Computed values

monoclinic Mn5O8 (C2/m, No. 12) by r2SCAN+U shifted to the HSE06 gap → refractive index at 589 nm in a direction 11° from the a axis 2.14, 589 nm refractive index for polarization 30° off the c-axis 2.37, refractive index for 589 nm light polarised parallel to the b-axis 2.52
C3H2AgN3O3 (P21/c) by r2SCAN+rVV10 shifted to the HSE06 gap → refractive index at 589 nm in a direction 22° from the a axis 1.63, refractive index for 589 nm light polarised parallel to the b-axis 2.14, 589 nm refractive index for polarization 29° off the c-axis 2.19
trigonal BiCrUO6 (P-31c, No. 163) by r2SCAN+U shifted to the HSE06 gap → refractive index for 589 nm light polarised normal to the c axis 2.43, c-axis refractive index at 589 nm 2.31
monoclinic C16H12CoN6S2 (C2/c, No. 15) by r2SCAN+rVV10 shifted to the HSE06 gap → refractive index for 589 nm light polarised parallel to the b-axis 1.72, refractive index at 589 nm in a direction 51° from the a axis 1.90, 589 nm refractive index for polarization 27° off the c-axis 1.96
monoclinic K2CeUN4 (P2/m, No. 10) by r2SCAN shifted to the HSE06 gap → 589 nm index of refraction with vibration direction nearly normal to (001) 2.17, refractive index for 589 nm light polarised parallel to the b-axis 2.69, refractive index at 589 nm in a direction 4° from the a axis 2.80
Tl3ICl2 (Immm) by r2SCAN+rVV10 shifted to the HSE06 gap → refractive index for 589 nm light polarised parallel to the a-axis 2.34, refractive index for 589 nm light polarised parallel to the b-axis 2.36, c-axis refractive index at 589 nm 2.35
orthorhombic KCu2TaS4 (Ama2, No. 40) by r2SCAN shifted to the HSE06 gap → refractive index for 589 nm light polarised parallel to the a-axis 2.38, refractive index for 589 nm light polarised parallel to the b-axis 2.39, c-axis refractive index at 589 nm 2.51
tetragonal K5AuPoO2 (P4/mmm, No. 123) by r2SCAN+rVV10 shifted to the HSE06 gap → refractive index for 589 nm light polarised normal to the c axis 1.88, c-axis refractive index at 589 nm 2.06
orthorhombic Sr2CaTi3O9 (Fmm2, No. 42) by r2SCAN shifted to the HSE06 gap → refractive index for 589 nm light polarised parallel to the a-axis 2.31, refractive index for 589 nm light polarised parallel to the b-axis 2.31, c-axis refractive index at 589 nm 2.32
tetragonal LiSrN (P42/mmc, No. 131) by r2SCAN shifted to the HSE06 gap → refractive index for 589 nm light polarised normal to the c axis 2.56, c-axis refractive index at 589 nm 3.02
monoclinic Tl2SrBe2F8 (C2, No. 5) by r2SCAN shifted to the HSE06 gap with spin–orbit coupling → refractive index along c* at a wavelength of 589 nm 1.69, refractive index for 589 nm light polarised parallel to the a-axis 1.73, refractive index for 589 nm light polarised parallel to the b-axis 1.73
Nd2ONCl (P3m1) by r2SCAN shifted to the HSE06 gap → refractive index for 589 nm light polarised normal to the c axis 2.24, c-axis refractive index at 589 nm 2.21
orthorhombic KVCl5 (Imm2, No. 44) by r2SCAN+U+rVV10 shifted to the HSE06 gap → refractive index for 589 nm light polarised parallel to the a-axis 1.88, refractive index for 589 nm light polarised parallel to the b-axis 1.84, c-axis refractive index at 589 nm 1.78
CsDyS2 (R-3m) by r2SCAN+rVV10 shifted to the HSE06 gap → refractive index for 589 nm light polarised normal to the c axis 2.29, c-axis refractive index at 589 nm 2.23
ZrV(PO4)3 (R3c) by r2SCAN shifted to the HSE06 gap → refractive index for 589 nm light polarised normal to the c axis 2.20, c-axis refractive index at 589 nm 2.10
orthorhombic Tl2SeOF4 (Cmcm, No. 63) by r2SCAN+rVV10 shifted to the HSE06 gap → refractive index for 589 nm light polarised parallel to the a-axis 1.99, refractive index for 589 nm light polarised parallel to the b-axis 1.89, c-axis refractive index at 589 nm 2.01
trigonal Tl3YAs2O6 (P-3m1, No. 164) by r2SCAN shifted to the HSE06 gap → refractive index for 589 nm light polarised normal to the c axis 2.25, c-axis refractive index at 589 nm 2.29
Ba2SiS4 (Pnma) by r2SCAN+rVV10 shifted to the HSE06 gap → refractive index for 589 nm light polarised parallel to the a-axis 2.31, refractive index for 589 nm light polarised parallel to the b-axis 2.30, c-axis refractive index at 589 nm 2.27
trigonal RhSF (P3m1, No. 156) by r2SCAN+rVV10 shifted to the HSE06 gap → refractive index for 589 nm light polarised normal to the c axis 3.41, c-axis refractive index at 589 nm 2.39
monoclinic C2H7ClN4S (P21/c, No. 14) by r2SCAN+rVV10 shifted to the HSE06 gap → refractive index for 589 nm light polarised parallel to the b-axis 1.73, refractive index at 589 nm in a direction 25° from the a axis 1.87, 589 nm refractive index for polarization 24° off the c-axis 1.91
rhombohedral Bi2CuUS6 (R3, No. 146) by r2SCAN+rVV10 shifted to the HSE06 gap → refractive index for 589 nm light polarised normal to the c axis 3.85, c-axis refractive index at 589 nm 3.48
Sr3Al3TaSi2O14 (P321) by r2SCAN shifted to the HSE06 gap → refractive index for 589 nm light polarised normal to the c axis 1.73, c-axis refractive index at 589 nm 1.75
Bi2NiMnO6 (P21/c) by r2SCAN+U shifted to the HSE06 gap → refractive index for 589 nm light polarised parallel to the b-axis 2.90, 589 nm index of refraction with vibration direction nearly normal to (001) 2.93, refractive index at 589 nm in a direction 5° from the a axis 2.96
monoclinic Tl3HSe2O8 (C2/m, No. 12) by r2SCAN shifted to the HSE06 gap → 589 nm index of refraction with vibration direction nearly normal to (001) 1.92, refractive index for 589 nm light polarised parallel to the b-axis 1.96, refractive index at 589 nm in a direction 6° from the a axis 1.99
triclinic C7H11NOS (P-1, No. 2) by r2SCAN+rVV10 shifted to the HSE06 gap → 589 nm refractive index for polarization 34° off the c-axis 1.69, refractive index at 589 nm in a direction 35° from the a axis 1.73, index of refraction at 589 nm along a principal axis tilted 5° from b 1.77
tetragonal LuSb2O4I (P4/mmm, No. 123) by r2SCAN shifted to the HSE06 gap with spin–orbit coupling → refractive index for 589 nm light polarised normal to the c axis 2.95, c-axis refractive index at 589 nm 2.89
monoclinic KCo2F6 (C2/m, No. 12) by r2SCAN+U shifted to the HSE06 gap → refractive index for 589 nm light polarised parallel to the b-axis 0.94, refractive index at 589 nm in a direction 46° from the a axis 1.50, 589 nm refractive index for polarization 21° off the c-axis 1.60
monoclinic Cs2NaTl3Br6 (C2/m, No. 12) by r2SCAN+rVV10 shifted to the HSE06 gap → refractive index along c* at a wavelength of 589 nm 1.94, refractive index for 589 nm light polarised parallel to the b-axis 1.96, refractive index for 589 nm light polarised parallel to the a-axis 1.97
tetragonal BiGaRuO6 (P42nm, No. 102) by r2SCAN shifted to the HSE06 gap → refractive index for 589 nm light polarised normal to the c axis 2.97, c-axis refractive index at 589 nm 2.29
CsAgRuCl6 (C2) by r2SCAN+rVV10 shifted to the HSE06 gap → refractive index for 589 nm light polarised parallel to the b-axis 0.20, refractive index (589 nm, nearly ⊥ bc plane) 1.50, 589 nm refractive index for polarization 6° off the c-axis 1.86
triclinic Ba(AsF6)F (P-1, No. 2) by r2SCAN shifted to the HSE06 gap → index of refraction at 589 nm along a principal axis tilted 22° from b 1.47, refractive index at 589 nm in a direction 48° from the a axis 1.49, refractive index at 589 nm in a direction 42° from the a axis 1.50
monoclinic Na2TlInO4 (P2/m, No. 10) by r2SCAN shifted to the HSE06 gap → refractive index along c* at a wavelength of 589 nm 2.00, refractive index for 589 nm light polarised parallel to the b-axis 2.11, refractive index for 589 nm light polarised parallel to the a-axis 2.12